Computed values

According to rev-vdW-DF2, SnV₂S₅Te (P3m1) has a ΔEf of -0.6 eV per atom. At the HSE level, Nb₂RhAu₂ (Immm) (remark: doubtful: it includes the strain energy of another functional's geometry) shows a ΔEf of -0.3 eV per atom. At the LDA level, Cs₂MnF₅ (P4/mmm) (+1.5% equibiaxial strain in (001), other strain components zero) (remark: not the ground state) shows a net magnetization of 0.5 μB per atom. According to BSE on r²SCAN, lithium orthotitanate (Cmcm) has an oxygen K-edge XANES linear dichroic signal of 1.54 Mb and a BSE depth of the lowest-energy O K-edge XAS peak below the CBM of 3.1 eV. At the r²SCAN level, a dialuminum triselenide(100) slab (Imm2) shows an E_vac − E_VBM (semilocal DFT) of 5.79 eV and a surface electron affinity Eea calculated with a semilocal XC functional of 3.77 eV. At the r²SCAN level, SrMg2GaSi (I4mm) shows an elastic constant C11 of 95.3 GPa, an elastic constant C12 of 29.0 GPa, an elastic constant C13 of 25.2 GPa, an elastic constant C33 of 109 GPa, an elastic constant C44 of 50.5 GPa and an elastic constant C66 of 38.5 GPa. At the HSE level, CrSiSe₃ (R3̄) shows a calculated VBM–CBM gap of 2.1 eV. According to r²SCAN, Cu₃Ir₃S₈ (R3̄m) has an absorption cross section per unit volume of a small sphere in water from 400 to 700 nm of 12 μm²/μm³ and an absorption cross section per unit volume of a small sphere in water from 700 to 1350 nm of 9.7 μm²/μm³. According to r²SCAN + spin-orbit coupling, CuCrZrS₄ (Imma) has a magnetocrystalline anisotropy coefficient of 0.036 MJ/m³. According to HSE, NaCdP (P6₃/mmc) has a mass per unit volume of 4.030 g/cc, an average nearest-neighbour interatomic distance of 2.769 angstrom, a unit-cell edge length a of 4.366 angstrom, a unit-cell edge length c of 8.306 angstrom and a mean bond length between the Na site and its 12 nearest neighbours of 3.266 angstrom. At the r²SCAN level, Li₂AgPaS₄ (P2/m) shows an energy above the ground-state hull of 30 meV/atom, a crystal binding energy relative to isolated atoms of 4.41 eV per atom, a mass per unit volume of 5.06 g/cc and a formation energy with SOC of -1.390 eV per atom. At the r²SCAN+U level, MgNiO₂ (Pnnm) shows a maximum altermagnetic spin splitting of 0.43 eV, a mean altermagnetic spin-splitting energy ⟨ΔE⟩ of 0.061 eV and an altermagnetic (AM) stabilisation energy ΔE = min(E_non-AM) − min(EAM) of 26.3 meV per magnetic atom. At the r²SCAN+rVV10 level, the (105) surface of AuInSe2 (I-42m) (ending in Se over Au and In, from the bulk band edges) shows a surface ionization energy of 6.0 eV. At the r²SCAN level, LaIrZn₂Al (Imm2) shows a rigidity modulus of 26.9 GPa, a Young's modulus of 73.7 GPa, a Poisson coefficient of 0.37, a mass per unit volume of 8.41 g/cc, a hydrostatic bulk modulus of 92.8 GPa and a universal anisotropy of 1.4. At the r²SCAN level, DyMnSi (Pnma) shows a total magnetization excluding 4f moments of 0.00 μB per formula unit. At the r²SCAN+rVV10 level, Ba₃Pt₂Sb₃ (Cmcm) shows an absorption cross section per unit volume of a small sphere in water from 400 to 700 nm of 13 μm²/μm³ and an absorption cross section per unit volume of a small sphere in water from 700 to 1350 nm of 9.9 μm²/μm³.